{"compound": "FeO", "space_group": "Immm", "method": "r²SCAN+U", "remark": "the magnetic order is undecided", "magnetization M [μB/atom]": 0.00}
{"compound": "rhombohedral NpO12Ta3Tl2", "space_group": "R-3m", "method": "DFT-HSE06", "theoretical electronic band gap [eV]": 2.47}